Computed values

| compound | space group | theory | result |
|---|---|---|---|
| WNbMo3 | R3m | OFR2 | unit cell volume (hexagonal axes, Z = 3) 238.2 Å³ |
| KBa2AgO4 | P4/mmm | r2SCAN+rVV10 | unit cell volume 139.7 Å³; number of atoms in the cell 8 |